Calculated properties

Crystal, Space group, Method, Result
Gd2IrO6, P212121, r2SCAN, magnetic moment 0.00 μB/formula unit
trigonal platinum gallium vanadium telluride PtGa₂V₂Te₇, P3m1, r²SCAN+D4, net moment per formula unit 0.00 μB
Rb6O(O2)2, R-3, r²SCAN+rVV10, total magnetic moment 0.00 μB/formula unit
anti-K2NiF4-type Ba₄As₂O, -, r2SCAN, net magnetic moment 0.00 μB per formula unit